We ran r²SCAN shifted to the HSE06 gap on Li2AcPuO6 in R-3 and found that its refractive index at 589 nm (E ⊥ c) is 2.22 and its refractive index along the c axis at 589 nm is 2.23.
When CsAuPSeS2 in C2/m (T/K = 600) is calculated with r²SCAN+rVV10, the phonon frequency below which 50% of the heat is carried is 23 cm^-1 and the phonon frequency below which 90% of the heat is carried is 66 cm^-1.
When conduction-band electrons in LiBa2GaS4 in P21/m is calculated with r²SCAN+SOC, the thermopower S with 1e+18 carriers/cm³ at 600 K is -498 μV K⁻¹, the thermopower S with 1e+19 carriers/cm³ at 600 K is -302 μV K⁻¹ and the thermopower S with 1e+20 carriers/cm³ at 600 K is -128 μV K⁻¹.
We ran r2SCAN on Cs5Au3H in I4/mcm and found that its density of states at the Fermi energy including spin-orbit interaction is 0.45 per eV per atom.
We ran r2SCAN on WPdPt in Cmcm (+3.6% (100) biaxial strain) and found that its density of states within about 0.2 eV of the Fermi energy is 0.604 states/eV per atom, its strain energy Es is 64.78 meV atom⁻¹ and its average in-plane normal stress (+ tensile, − compressive) is 18.03 GPa.
When Hf4AlSi4 in C2/m is calculated with r2SCAN, the smallest silicon–silicon separation d_min is 2.39 angstrom, the nearest-neighbour bond length d(Al–Si) is 2.49 angstrom and the nearest-neighbour bond length d(Hf–Si) is 2.66 angstrom.
Experimentally, EuF2 (Fm-3m) has a longitudinal speed of sound of 4.085 km/s (fluorite, 300 K, Hill average, ultrasonic pulse), a transverse speed of sound of 2.208 km/s (fluorite, 300 K, Hill average, ultrasonic pulse) and a Debye temperature of 287.4 K (fluorite, single crystal, 300 K, from elastic constants, from Hill average velocities). When EuF2 in Fm-3m is calculated with r2SCAN, the K/G is 2.34, the speed of sound (longitudinal) is 4.33 km s⁻¹, the transverse sound velocity is 2.26 km s⁻¹, the average speed of sound is 2.53 km s⁻¹, the ΘD is 297 K and the minimum lattice thermal conductivity is 0.77 W/mK.
When pseudocubic Si3P4 in P-43m is calculated with r2SCAN, the G-modulus is 61.6 GPa, the Young's modulus is 146 GPa, the Poisson ratio is 0.19, the density is 2.63 g/cm^3, the bulk modulus under hydrostatic loading is 78.4 GPa and the Ranganathan–Ostoja-Starzewski anisotropy index is 0.38.
When Tl2In4Ga4Te19 in P-4 (temperature: 600, carriers: electrons, doping: 19) is calculated with r²SCAN's bands with HSE06's correction to the gap (with spin-orbit coupling), the theoretical energy gap including spin-orbit interaction is 1.43 eV.
We ran r2SCAN on CuAlTeSe in Cc (remark: signs depend on the cell's orientation) and found that its second-harmonic generation coefficient d32 is 17.0 pm/V, its second-harmonic generation coefficient d31 is -15.7 pm/V, its second-harmonic generation coefficient d13 is -11.3 pm/V, its second-harmonic generation coefficient d12 is -5.89 pm/V, its second-harmonic generation coefficient d11 is -4.83 pm/V and its second-harmonic generation coefficient d33 is 1.83 pm/V.
We ran r²SCAN with HSE06 band edges on interstitial Ti (Ti_i) in Al4TiO8 in C2/m (remark: further charges may be stable) and found that its (+4/+3) CTL above the VBM is 2.16 eV, its (+4/+3) CTL below the CBM is 2.02 eV, its (+2/+1) CTL above the VBM is 3.90 eV and its (+2/+1) CTL below the CBM is 0.27 eV.
We ran r2SCAN on Y4ZnGa3 in Imm2 (remark: metallic, and in good metals electrons carry most of the heat) and found that its K/G is 1.62, its speed of sound (longitudinal) is 4.81 km s⁻¹, its transverse sound velocity is 2.80 km s⁻¹, its average speed of sound is 3.11 km s⁻¹, its ΘD is 321 K and its minimum lattice thermal conductivity is 0.70 W/mK.
When interstitial H in wurtzite AlN in P63mc (in the growth that favours it most) is calculated with r²SCAN with HSE06 band edges, the defect formation energy at mid-gap is 2.62 eV.
When HfTiN2 in P4/mmm (T/K = 300) is calculated with r2SCAN, the phonon frequency below which 50% of the heat is carried is 120 cm^-1 and the phonon frequency below which 90% of the heat is carried is 178 cm^-1.
When Y2AuGa in P21/m is calculated with r2SCAN, the reflectivity at 450 nm is 42 %, the reflectivity at 550 nm is 55 %, the reflectivity at 633 nm is 56 % and the reflectivity at 650 nm is 56 %.
We ran r2SCAN on Sr2IrZn3 in Fmmm and found that its mean Bader effective charge QB of Sr is 1.36 e, its mean Bader effective charge QB of Ir is -1.58 e and its mean Bader effective charge QB of Zn is -0.38 e.
We ran r2SCAN on PdZnInGa in I4mm and found that its Pd 4d projected DOS at the Fermi level (states/eV per Pd atom) is 0.21, its Zn 3d projected DOS at the Fermi level (states/eV per Zn atom) is 0.011, its In 5s projected DOS at the Fermi level (states/eV per In atom) is 0.074, its In 5p projected DOS at the Fermi level (states/eV per In atom) is 0.38, its Ga 4s projected DOS at the Fermi level (states/eV per Ga atom) is 0.094 and its Ga 4p projected DOS at the Fermi level (states/eV per Ga atom) is 0.45.
We ran r2SCAN on Mg5Rh2 in Ibam and found that its reflectivity at 450 nm is 55 %, its reflectivity at 550 nm is 67 %, its reflectivity at 633 nm is 68 % and its reflectivity at 650 nm is 68 %.
We ran HSE06 on a substitutional Fe impurity at the Mg site (Fe_Mg) in MgZnSe2 in P-4m2 and found that its no-phonon line energy for electron trapping by the defect in charge state +1 is 2.32 eV, its Franck–Condon relaxation energy on electron trapping by the +1 charge state is 0.32 eV, its mean phonon energy of the q → q − 1 electron-capture transition with q = +1 is 27 meV, its Huang–Rhys factor S (lower bound, electron capture, q = +1) is 11.8, its classical ΔEb for nonradiative electron capture at charge +1 is 3.10 eV and its PL peak position for radiative electron capture by the +1 charge state is 2.00 eV.
When ScVSbO6 in C2/c is calculated with r²SCAN+U, the per-atom electron population of the occupied Sb(5p) states is 1.0, the antimony 5p band centre (filled states only, valence band top at zero) is -5.77 eV, the per-atom electron population of the occupied O(2p) states is 5.0 and the oxygen 2p band centre (filled states only, valence band top at zero) is -3.54 eV.
When a neutral Ta antisite on the Mo site (Ta_Mo) (next to 8 Mo) in Ta3Mo5 in Im-3m (32 atoms per supercell) is calculated with r2SCAN, the average outward displacement of the defect's nearest neighbors is 0.025 angstrom and the maximum host-atom displacement Δr_max is 0.025 angstrom.
When TaMn4Zn in F-43m is calculated with r2SCAN, the plasma frequency ωp is 2.43 eV, the √⟨v_F²⟩ is 2.43 ×10⁵ m/s and the λ × ρ0 is 21.5 ×10⁻¹⁶ Ω m².
When MoMnGe in I4/mmm is calculated with r2SCAN, the formation energy per atom is -0.1 eV per atom.
We ran r²SCAN+SOC on conduction-band electrons in SrCaTi2O6 in Pmc21 and found that its thermopower S with 1e+18 carriers/cm³ at 600 K is -728 μV K⁻¹, its thermopower S with 1e+19 carriers/cm³ at 600 K is -530 μV K⁻¹, its thermopower S with 1e+20 carriers/cm³ at 600 K is -339 μV K⁻¹ and its thermopower S with 1e+21 carriers/cm³ at 600 K is -167 μV K⁻¹.